With HSE06, we obtain for Co_Li in Li2SrGeS4 [I-42m] a (+/0) charge transition level above the VBM of 2.02 eV and a donor ionization energy (+/0) of 1.23 eV.
Calculations on Vac_N in SrWON2 [P1] (Wyckoff site 1a, x = 0.26, y = 0.71, z = 0.74) with DD-RSH-CAM (remark: further charges may be stable) yield a (3+/+) charge transition level above the VBM of 1.07 eV, a (3+/+) charge transition level below the CBM of 0.45 eV, a (+/0) charge transition level above the VBM of 1.52 eV and a donor ionization energy (+/0) of 0.00 eV.
With DD-RSH-CAM, we obtain for Al_Ge in rutile GeO2 [P4_2/mnm] (remark: further charges may be stable) an acceptor ionization energy (0/-) of 1.49 eV and a (0/-) charge transition level below the CBM of 3.71 eV.
Calculations on Na on Ta's site in NaTa3O8 [Ibam] (site 8j at 0.24 0.26 0) with r2SCAN with HSE06 band edges yield a (+/0) charge transition level above the VBM of 1.36 eV, a donor ionization energy (+/0) of 2.88 eV, an acceptor ionization energy (0/-) of 1.77 eV and a (0/-) charge transition level below the CBM of 2.47 eV.
Calculations on a nearest-neighbor F_C–Si_C pair in 4H-SiC with HSE06 yield a (3+/+) charge transition level above the VBM of 0.52 eV, a (3+/+) charge transition level below the CBM of 2.62 eV, a (+/0) charge transition level above the VBM of 2.77 eV, a donor ionization energy (+/0) of 0.37 eV, an acceptor ionization energy (0/-) of 3.02 eV and a (0/-) charge transition level below the CBM of 0.12 eV.
With r2SCAN with HSE06 band edges, we obtain for H_i in CaZnSi2O6 clinopyroxene a (+/-) charge transition level above the VBM of 4.41 eV and a (+/-) charge transition level below the CBM of 1.77 eV.
With r2SCAN with HSE06 band edges, we obtain for Mg_La in La3BeAlS7 [P6_3] a (+/0) charge transition level above the VBM of 0.65 eV, a donor ionization energy (+/0) of 2.36 eV, an acceptor ionization energy (0/-) of 0.65 eV and a (0/-) charge transition level below the CBM of 2.36 eV.
Calculations on N on Te's site in CdBeTe2 [I-42d] with HSE06 yield an acceptor ionization energy (0/-) of 0.06 eV and a (0/-) charge transition level below the CBM of 2.68 eV.
With HSE06, we obtain for N_O in Li2W2O7 [P-1] (lattice site 2i, frac. coords [0.05, 0.11, 0.63]) an acceptor ionization energy (0/-) of 2.31 eV and a (0/-) charge transition level below the CBM of 2.80 eV.
With HSE06, we obtain for N_O in PX-phase PbTiO3 (Wyckoff position 8h (0.03, 0.6, 0)) (remark: further charges may be stable) a (+/-) charge transition level above the VBM of 1.01 eV and a (+/-) charge transition level below the CBM of 2.51 eV.
Calculations on Zn on Te's site in MgZnTe2 [I-42d] with r2SCAN+rVV10 with HSE06 band edges yield a (-/2-) charge transition level above the VBM of 2.51 eV and a (-/2-) charge transition level below the CBM of 0.28 eV.
Calculations on N_O in sinoite (Si2ON2) with r2SCAN with HSE06 band edges yield an acceptor ionization energy (0/-) of 2.21 eV and a (0/-) charge transition level below the CBM of 4.39 eV.
Calculations on substitutional vanadium on the Li site in Li8N2Te [I4_1md] (8b site (0, 0.15, 0.18)) with r2SCAN with HSE06 band edges yield a (4+/3+) charge transition level above the VBM of 0.66 eV, a (4+/3+) charge transition level below the CBM of 2.73 eV, a (3+/2+) charge transition level above the VBM of 1.21 eV, a (3+/2+) charge transition level below the CBM of 2.18 eV, a (2+/+) charge transition level above the VBM of 2.05 eV and a (2+/+) charge transition level below the CBM of 1.33 eV.
Calculations on H_i in BaAgSb [P6_3/mmc] with r2SCAN+rVV10 with HSE06 band edges yield an acceptor ionization energy (0/-) of 0.01 eV and a (0/-) charge transition level below the CBM of 0.50 eV.
With PBE0, we obtain for a nearest-neighbor Vac_O–H_i pair in wurtzite ZnO (remark: the atom fills the vacancy) a (3+/+) charge transition level above the VBM of 1.24 eV.
With r2SCAN with HSE06 band edges, we obtain for interstitial Ag in BaAg2S2 [P-3m1] a (+/0) charge transition level above the VBM of 1.95 eV and a donor ionization energy (+/0) of 0.01 eV.
Calculations on Vac_Ge in Bi2GeO5 [Cmc2_1] with HSE06 yield a (0/4-) charge transition level above the VBM of 2.02 eV and a (0/4-) charge transition level below the CBM of 1.77 eV.
Calculations on a nearest-neighbor Te_Si–O_i pair in diamond cubic Si [Fd-3m] with r2SCAN yield a (2+/+) charge transition level above the VBM of 0.45 eV and a (+/0) charge transition level above the VBM of 0.72 eV.
Calculations on H_i in ordered Ba0.5Ca0.5CO3 [P321] with DD-RSH-CAM yield a (+/-) charge transition level above the VBM of 5.52 eV and a (+/-) charge transition level below the CBM of 3.47 eV.
With HSE06, we obtain for a nearest-neighbor Be_Ga–Mg_Ga pair in wurtzite GaN (remark: the host may rearrange around Be_Ga–Mg_Ga(+1)) a (+/-) charge transition level above the VBM of 0.38 eV and a (+/-) charge transition level below the CBM of 2.82 eV.
Calculations on Si_Al in CuHg2AlTe4 [Pmn2_1] with r2SCAN+rVV10 with HSE06 band edges yield a (+/-) charge transition level above the VBM of 0.89 eV and a (+/-) charge transition level below the CBM of 0.12 eV.
With HSE06, we obtain for Vac_B in YBO2Se [Cmc2_1] a (+/-) charge transition level above the VBM of 0.82 eV, a (+/-) charge transition level below the CBM of 2.46 eV, a (-/3-) charge transition level above the VBM of 2.10 eV and a (-/3-) charge transition level below the CBM of 1.19 eV.
Calculations on Vac_Ta in monoclinic LaTaO4 [P2_1/c] with HSE06 yield a (-/3-) charge transition level above the VBM of 2.24 eV, a (-/3-) charge transition level below the CBM of 2.79 eV, a (3-/5-) charge transition level above the VBM of 2.32 eV and a (3-/5-) charge transition level below the CBM of 2.71 eV.
With r2SCAN with HSE06 band edges, we obtain for As on Si's site in beta-MoSi2 [P6222] (remark: further charges may be stable) a (+/0) charge transition level above the VBM of 0.54 eV and a donor ionization energy (+/0) of 0.00 eV.